Simulation summary

Calculations on CeOS (F-43m) with SevenNet-0 (machine-learned potential) yield a cell volume V (12 atoms) of 221.6 Å³.
Calculations on GaHf₄PC₂ (P-6m2) with PET-MAD-S 1.6 (machine-learned potential) yield a unit-cell volume (Z = 1) of 124.7 Å³.
Calculations on InScSe₂ (R-3m) with r2SCAN yield a volume of the conventional unit cell (hexagonal axes, Z = 3) of 306.0 Å³.
Calculations on AgMn₃Ti₈ (P4/mmm) with PET-OMat-S (machine-learned potential) yield a unit cell volume (Z = 1) of 183.7 Å³.
Calculations on BiAl₂Rh₂ (I4/mmm) with r2SCAN+rVV10 yield a unit-cell volume of 2696 Å³, a number of atoms in the cell of 160 and a volume per atom of 16.85 Å³.
Calculations on Cd₂BaGe₂ (I4/mmm) with WC yield a cell volume V (10 atoms) of 243.0 Å³ and a volume per atom of 24.30 Å³.
With PBEsol, we obtain for triclinic copper tungstate (P-1) (remark: not the ground state) a unit cell volume (Z = 2) of 132.7 Å³.
Calculations on NbSn (Cmcm) with r2SCAN yield a cell volume V (Z = 12) of 494.2 Å³.
Calculations on Cs12Hg12GaSb11Se36 (Cm) with HSEsol yield a volume of the conventional unit cell of 4555 Å³ and a number of formula units Z of 2.
Calculations on PtRhO₂ (R-3m) with r2SCAN yield a unit cell volume (hexagonal axes, 12 atoms) of 143.1 Å³.
With optB88-vdW, we obtain for InZnCoZr (F-43m) a volume of the conventional unit cell (Z = 4) of 262.4 Å³.
With LDA, we obtain for NbKSe₂ (P6₃/mmc) a volume of the conventional unit cell of 171.8 Å³ and a number of formula units Z of 2.